First-principles data

r2SCAN meta-GGA run on Hf2AuZn6 (P-3m1) finished: interband contribution to ε_2 at 3 eV = 13, interband contribution to ε_2 at 5 eV = 9.3